compound, symmetry, case, method, remark, result
Ca₂(Se₂O₅)(SeO₃), P-1, "sulfur substitutional on oxygen (SO), site 2i at 0.25 0.07 0.96", r2SCAN with HSE06 band edges, further charges may be stable, PL band width W(300 K) for electron capture by the +2 state 0.80 eV
orthorhombic lanthanum gallate, -, lanthanum antisite on the gallium site (LaGa), r2SCAN with HSE06 band edges, -, PL band width W(300 K) for electron capture by the +1 state 0.74 eV
tetragonal strontium stannate, I4/mcm, strontium vacancy (VSr), r2SCAN with HSE06 band edges, -, PL band width W(300 K) for electron capture by the -1 state 0.63 eV
NiAs-type BaO, P63/mmc, C on O's site, r2SCAN with HSE06 band edges, -, "PL FWHM (300 K, hole capture, initial charge 0) 0.54 eV"
Sr₇Hf(BO₃)₆, R-3, "nitrogen substitutional on oxygen (NO), site 18f at 0.04 0.16 0.38", r2SCAN with HSE06 band edges, -, PL band width W(300 K) for electron capture by the 0 state 0.76 eV
Y2OS2, P21/c, interstitial O, r2SCAN with HSE06 band edges, -, PL band width W(300 K) for electron capture by the +2 state 0.79 eV
Cu2B2SeS3, C2, Se vacancy, r2SCAN with HSE06 band edges, -, "PL FWHM (300 K, hole capture, initial charge -1) 0.27 eV"
SrLu2O4, Pnma, "Zr on Lu's site, site 4c at 0.08 0.25 0.89", r2SCAN with HSE06 band edges, further charges may be stable, "PL FWHM (300 K, hole capture, initial charge 0) 0.64 eV"
La₃CoWO₆S₃, P6₃/m, nitrogen substitutional on oxygen (NO), r2SCAN with HSE06 band edges, further charges may be stable, PL band width W(300 K) for electron capture by the 0 state 0.36 eV
AlTaO4, C2/m, "O vacancy, site 4i at 0.14 0 0.03", r2SCAN with HSE06 band edges, further charges may be stable, "PL FWHM (300 K, hole capture, initial charge +1) 0.80 eV"
ZnP₂S₆, C2/c, dysprosium substitutional on zinc (DyZn), r2SCAN with HSE06 band edges, -, "PL FWHM (300 K, hole capture, initial charge 0) 0.46 eV"
SrHfO3, Pnma, "O vacancy, site 4c at 0.48 0.25 0.57", DD-RSH-CAM, further charges may be stable, "PL FWHM (300 K, hole capture, initial charge +1) 0.65 eV"
ZnAu₂F₈, P2₁/c, iron substitutional on zinc (FeZn), r2SCAN with HSE06 band edges, -, "PL FWHM (300 K, hole capture, initial charge 0) 0.39 eV"
stibnite antimony trisulfide, Pnma, "tin substitutional on antimony (SnSb), site 4c at 0.35 0.25 0.97", r2SCAN+rVV10 with HSE06 band edges, further charges may be stable, PL band width W(300 K) for electron capture by the 0 state 0.37 eV
α-aluminum fluoride, -, beryllium substitutional on aluminum (BeAl), r2SCAN with HSE06 band edges, further charges may be stable, PL band width W(300 K) for electron capture by the 0 state 0.94 eV
BaMgO₂, P4/nmm, "oxygen vacancy (VO), site 2a at 0.75 0.25 0", r2SCAN with HSE06 band edges, further charges may be stable, "PL FWHM (300 K, hole capture, initial charge +1) 0.65 eV"
SrMg₂S₃, P-3m1, strontium vacancy (VSr), r2SCAN with HSE06 band edges, further charges may be stable, PL band width W(300 K) for electron capture by the +2 state 0.68 eV
GeP2, Pbam, "Si on P's site, site 4h at 0.11 0.61 0.5", r2SCAN+rVV10 with HSE06 band edges, -, PL band width W(300 K) for electron capture by the 0 state 0.29 eV
Ca₂BiF, P2₁/c, bismuth vacancy (VBi), r2SCAN+rVV10 with HSE06 band edges, -, PL band width W(300 K) for electron capture by the +2 state 0.33 eV
CdZnSe₂, Cm, "vanadium substitutional on zinc, site 2a at 0.49 0 0.48", r2SCAN+rVV10 with HSE06 band edges, -, "PL FWHM (300 K, hole capture, initial charge 0) 0.34 eV"
MgZn₂Te₃, Cc, "tellurium antisite on the zinc site (TeZn), site 4a at 0.0 0.25 0.5", r2SCAN+rVV10 with HSE06 band edges, -, "PL FWHM (300 K, hole capture, initial charge -1) 0.45 eV"
Ga₃AlN₄, Cm, "nickel substitutional on gallium (NiGa), site 2a at 0 0 0", r2SCAN with HSE06 band edges, further charges may be stable, "PL FWHM (300 K, hole capture, initial charge -1) 0.45 eV"
Sr₃CaO₄, Cmmm, vanadium substitutional on calcium, r2SCAN with HSE06 band edges, -, "PL FWHM (300 K, hole capture, initial charge +1) 0.69 eV"
Li₂TaNbO₆, R3, interstitial hydrogen atom (Hᵢ), r2SCAN with HSE06 band edges, -, "PL FWHM (300 K, hole capture, initial charge 0) 0.68 eV"
Ba₃Sc₄O₉, R-3m, "barium vacancy (VBa), site 6c at 0 0 0.42", r2SCAN with HSE06 band edges, -, PL band width W(300 K) for electron capture by the -1 state 0.54 eV
Zn5SeS4, I-4m2, Se vacancy, r2SCAN with HSE06 band edges, -, "PL FWHM (300 K, hole capture, initial charge +1) 0.58 eV"
SrZnPF, P4/nmm, zinc antisite on the strontium site (ZnSr), r2SCAN with HSE06 band edges, -, "PL FWHM (300 K, hole capture, initial charge -1) 0.35 eV"
Cd₄ZnS₅, R3m, lithium substitutional on zinc (LiZn), r2SCAN with HSE06 band edges, -, PL band width W(300 K) for electron capture by the 0 state 0.46 eV
ZnInGaO4, R3m, Bi on Ga's site, r2SCAN with HSE06 band edges, further charges may be stable, "PL FWHM (300 K, hole capture, initial charge 0) 0.55 eV"
silver indium tungstate, P2/c, niobium substitutional on tungsten (NbW), r2SCAN with HSE06 band edges, further charges may be stable, PL band width W(300 K) for electron capture by the 0 state 0.48 eV
Bi₂O₂(SO₄), C2/c, "oxygen vacancy (VO), site 8f at 0.25 0.47 0.62", r2SCAN with HSE06 band edges, further charges may be stable, "PL FWHM (300 K, hole capture, initial charge 0) 0.54 eV"
α-vanadium pentoxide, -, titanium substitutional on vanadium (Ti_V), r2SCAN+rVV10 with HSE06 band edges, -, PL band width W(300 K) for electron capture by the 0 state 0.73 eV